formula & space group & case & theory & remark & result & experimental value \\
\hline
orthorhombic LaGaAl2 & Ama2, no. 40 & - & r2SCAN & - & spectral width of the indefinite-permittivity range 0.00 eV; mean imaginary part of the interband dielectric function from 800 to 2500 nm 38 & - \\
monoclinic Y4Ni3Pt & Pm, no. 6 & - & r2SCAN & - & optical dielectric constant (real part, 633 nm) -2.6; imaginary part of the dielectric function at 633 nm 20 & - \\
monoclinic SnSiS3 & P2_1/c, no. 14 & (010) face, S termination above Sn, from the bulk band edges & r²SCAN+rVV10 & - & surface ionisation energy 5.9 eV & - \\
KLiCN2 & P2/c & - & HSE06 & - & calculated lowest direct bandgap 5.55 eV; calculated band-gap energy (incl. SOC) 4.91 eV & - \\
triclinic AgV2O6 & P-1, no. 2 & (11-1) face & r2SCAN & - & surface energy per unit area 0.5 J m⁻² & - \\
Lu2CrSbO7 & C2/c & temperature: 300 & Boltzmann equation in r²SCAN+U & without scattering by spins & r2SCAN+U direction-averaged lattice thermal conductivity κL at 300 K 2.42 W/m·K; lattice thermal conductivity along the least conductive direction at 300 K (BTE, r2SCAN+U) 2.30 W/m·K; κ_lat anisotropy ratio (max/min) at 300 K from BTE calculations using r2SCAN with a Hubbard U correction 1.15 & - \\
tetragonal YThN2 & P4/mmm, no. 123 & - & Eliashberg theory (on r²SCAN's linear response, with PBEsol's spin-orbit correction) & - & electron–phonon coupling constant times mean square phonon energy (r2SCAN, including any spin–orbit correction) 476 meV²; logarithmically averaged phonon energy ħω_log 30.6 meV & - \\
LiMgNiIn & F-43m & - & r2SCAN & - & volume 16 Å³/atom & - \\
C14H8S4 & Cc & - & r²SCAN+rVV10 & - & C11 48.5 GPa; C12 3.4 GPa; C13 0.1 GPa; C22 21.5 GPa; C23 10.0 GPa; C33 15.3 GPa & - \\
rhombohedral Cd2Ga3CrO8 & R-3m, no. 166 & - & r²SCAN+SOC & - & anisotropy constant K -0.10 MJ/m³; E_MCA -0.10 meV per magnetic atom & - \\
monoclinic Y6As2P3Te & C2/m, no. 12 & - & r2SCAN & without LO-TO splitting & highest-frequency Γ mode without LO–TO splitting 309 cm⁻¹ & - \\
monoclinic TaMo2O8 & Cm, no. 8 & - & r²SCAN+U & - & electron effective mass along [010] 0.75 m_e; effective mass of electrons at an angle of 40° to the normal of the ab plane 2.1 m_e; effective electron mass at 40° to the a direction 4.9 m_e & - \\
trigonal Ca3Au8Bi & P3m1, no. 156 & - & r2SCAN & - & R at λ = 450 nm 54 %; R at λ = 550 nm 58 %; R at λ = 633 nm 62 %; R at λ = 650 nm 63 % & - \\
cubic Nb3As & Pm-3n, no. 223 & - & HSE06 & - & calculated band gap 0.0 eV & Nb3As (Ti3P type, P42/n): band gap 0 eV (a metal, no gap) \\
orthorhombic URhSi & Pnma, no. 62 & - & r2SCAN & - & Fermi-level DOS projected onto U 6d orbitals (per eV per U atom) 0.27; Fermi-level DOS projected onto U 5f orbitals (per eV per U atom) 1.89; Fermi-level DOS projected onto Rh 4d orbitals (per eV per Rh atom) 0.32; Fermi-level DOS projected onto Si 3p orbitals (per eV per Si atom) 0.23 & - \\
tetragonal NaAg4Br5 & I4/mmm, no. 139 & same cell size and shape as NaAg4Cl5 & EV93 & - & relative permittivity εr (electronic contribution, averaged over directions) 5.035; long-wavelength index of refraction (isotropic average) 2.244; refractive index difference ne − no -0.038 & - \\
orthorhombic InTi2F8 & Immm, no. 71 & - & r²SCAN+U & - & ΔEf -3.2 eV/atom & - \\
WSiC2 & P63mc & - & r2SCAN & - & DOS within ~0.2 eV of EF 0.328 states/eV per atom & - \\
orthorhombic PtSn & Pnma, no. 62 & 119Sn Mössbauer spectroscopy & r2SCAN & - & Sn isomer shift relative to CaSnO3 or SnO2 1.73 mm/s; Sn quadrupole splitting -0.83 mm/s; tin electric field gradient (Vzz) 9.13 ×10²¹ V/m²; (Vxx − Vyy)/Vzz at the Sn site 0.77 & - \\
W2FeRh9 & P4/mmm & - & r²SCAN+SOC & - & anisotropy constant K 0.91 MJ/m³; E_MCA 0.95 meV per magnetic atom & - \\
PtCu2Au3 & C2/m & - & r2SCAN & - & ωp 5.69 eV; vF,rms 7.79 ×10⁵ m/s; resistivity–mean free path product (ρλ) 12.8 ×10⁻¹⁶ Ω m²; plasma frequency along the direction where it is lowest 5.49 eV; ħω_p (max) 5.94 eV; product of resistivity and electron mean free path along the most favourable axis 11.4 ×10⁻¹⁶ Ω m² & - \\
tetragonal Sc6CrS8 & I4/mmm, no. 139 & - & r2SCAN & - & DOS(EF) 0.33 per eV per atom & - \\
monoclinic Sr4LaTi5O15 & C2/m, no. 12 & - & r²SCAN+U & - & volume 12 Å³/atom & - \\
hexagonal ordered Sc1.5In0.5N & P6_3/mmc, no. 194 & - & HSE06 & - & calculated band gap 0.0 eV & - \\
non-crystalline Al0.65Si0.19La0.16O1.595 & - & - & r²SCAN+rVV10 & a learned potential made the glass & harmonic cV at 100 K 0.210 J/g·K; harmonic cV at 150 K 0.337 J/g·K; harmonic cV at 200 K 0.446 J/g·K; harmonic cV at 250 K 0.534 J/g·K; harmonic cV at 300 K 0.605 J/g·K; harmonic cV at 400 K 0.703 J/g·K & - \\
tetragonal MnPt3 & P4/mmm, no. 123 & biaxially strained by +0.8% in the (001) plane & PBEsol & - & a-axis length 2.762 Å; c lattice constant 7.582 Å; density 18.39 g/cm^3; mean nearest-neighbour distance 2.667 Å; d_min(Pt–first shell) 2.636 Å; longest Pt–X distance (X = first-shell neighbor) 2.810 Å & - \\
La7Co2Ag2 & Imm2 & - & r2SCAN & - & spectral width of the indefinite-permittivity range 0.00 eV; mean imaginary part of the interband dielectric function from 800 to 2500 nm 52 & - \\
film of orthorhombic Sb2S3(100) on tetragonal BiOCl(001) & - & - & r²SCAN+rVV10 & - & work per unit area to separate the interface into two free surfaces 0.218 J m⁻²; shortest nearest-neighbour distance across the interface 3.34 Å; interfacial dipole shift -0.0249 eV & - \\
trigonal NdSiBr & P-3m1, no. 164 & - & HSE06 & 4f moments left out & magnetization M 0.0 μB/atom & - \\
rhombohedral TaNbCo3Cu & R3m, no. 160 & - & SG4 & - & lowest zone-centre optic mode frequency (negative when imaginary) -81.24 cm⁻¹ & - \\
wurtzite beryllium sulphide & - & - & r2SCAN & - & electron polaron coupling constant α 0.498; polaron binding energy for electrons 42 meV; electron polaron effective mass 0.46 m_e; valence-band Fröhlich constant 0.705; stabilisation energy of the hole polaron 59 meV; hole-polaron mass m_pol 1.1 m_e & - \\
tetragonal Ba2MgAg3In4 & P-4m2, no. 115 & - & r2SCAN & - & interband part of Im ε(ω) at a photon energy of 0.5 eV 55; interband part of Im ε(ω) at a photon energy of 0.75 eV 34; interband part of Im ε(ω) at a photon energy of 1 eV 27; interband part of Im ε(ω) at a photon energy of 1.25 eV 24; interband part of Im ε(ω) at a photon energy of 1.5 eV 19; interband part of Im ε(ω) at a photon energy of 2 eV 8.9 & - \\